First-principles data

With DFT-r2SCAN, we obtain for PdBiSb [P213, no. 198] a volume of the unit cell of 294.5 Å³ and a number of formula units Z of 4.